Computed values

Task: estimate the DFT-r2SCAN result for hexagonal CrNbZrC (P-6m2).
Answer: cell volume V (8 atoms) 120.2 Å³